First-principles data

r²SCAN run on Al12RhLa4 (Im-3m) finished: reflectance (λ = 450 nm) = 57 %, reflectance (λ = 550 nm) = 60 %, reflectance (λ = 633 nm) = 59 %, reflectance (λ = 650 nm) = 59 %
r2SCAN+rVV10 run on Au2Ba5N2 (C2/m) finished: reflectance (λ = 450 nm) = 28 %, reflectance (λ = 550 nm) = 30 %, reflectance (λ = 633 nm) = 35 %, reflectance (λ = 650 nm) = 35 %
r²SCAN run on ZnRhMg (Amm2) finished: reflectance (λ = 450 nm) = 50 %, reflectance (λ = 550 nm) = 56 %, reflectance (λ = 633 nm) = 59 %, reflectance (λ = 650 nm) = 59 %
r²SCAN run on ZnTaZr2 (Pmmm) finished: reflectance (λ = 450 nm) = 55 %, reflectance (λ = 550 nm) = 54 %, reflectance (λ = 633 nm) = 61 %, reflectance (λ = 650 nm) = 61 %
r²SCAN run on Ti2Rh3Ge (Cmmm) finished: reflectance (λ = 450 nm) = 55 %, reflectance (λ = 550 nm) = 51 %, reflectance (λ = 633 nm) = 51 %, reflectance (λ = 650 nm) = 51 %
r²SCAN run on 413 MAX phase Ti4AlN3 finished: reflectance (λ = 450 nm) = 53 %, reflectance (λ = 550 nm) = 65 %, reflectance (λ = 633 nm) = 66 %, reflectance (λ = 650 nm) = 65 %
r2SCAN+rVV10 run on nickel(II) telluride (NiTe) (R-3m) finished: reflectance (λ = 450 nm) = 45 %, reflectance (λ = 550 nm) = 61 %, reflectance (λ = 633 nm) = 68 %, reflectance (λ = 650 nm) = 66 %
r²SCAN run on Al16Mg13 (I-43m) finished: reflectance (λ = 450 nm) = 87 %, reflectance (λ = 550 nm) = 87 %, reflectance (λ = 633 nm) = 85 %, reflectance (λ = 650 nm) = 85 %
r²SCAN run on Al8PtSc2 (P4/mmm) finished: reflectance (λ = 450 nm) = 59 %, reflectance (λ = 550 nm) = 57 %, reflectance (λ = 633 nm) = 55 %, reflectance (λ = 650 nm) = 54 %
r²SCAN run on Sn6Ir7Y4 (Im-3m) finished: reflectance (λ = 450 nm) = 50 %, reflectance (λ = 550 nm) = 54 %, reflectance (λ = 633 nm) = 53 %, reflectance (λ = 650 nm) = 52 %
r²SCAN run on GaPd6Mg (Cmmm) finished: reflectance (λ = 450 nm) = 55 %, reflectance (λ = 550 nm) = 60 %, reflectance (λ = 633 nm) = 63 %, reflectance (λ = 650 nm) = 62 %
r²SCAN run on AuTc2Zr3 (P4/mmm) finished: reflectance (λ = 450 nm) = 54 %, reflectance (λ = 550 nm) = 51 %, reflectance (λ = 633 nm) = 52 %, reflectance (λ = 650 nm) = 52 %
r²SCAN run on Al3Rh7 (C2/m) finished: reflectance (λ = 450 nm) = 64 %, reflectance (λ = 550 nm) = 64 %, reflectance (λ = 633 nm) = 65 %, reflectance (λ = 650 nm) = 65 %
r²SCAN run on YPd6In5 (Cmmm) finished: reflectance (λ = 450 nm) = 49 %, reflectance (λ = 550 nm) = 52 %, reflectance (λ = 633 nm) = 56 %, reflectance (λ = 650 nm) = 57 %
r²SCAN run on Zn4CuPd5 (P4/mmm) finished: reflectance (λ = 450 nm) = 51 %, reflectance (λ = 550 nm) = 56 %, reflectance (λ = 633 nm) = 64 %, reflectance (λ = 650 nm) = 65 %
r2SCAN+rVV10 run on La6P2TeS3 (C2/m) finished: reflectance (λ = 450 nm) = 24 %, reflectance (λ = 550 nm) = 16 %, reflectance (λ = 633 nm) = 7 %, reflectance (λ = 650 nm) = 7 %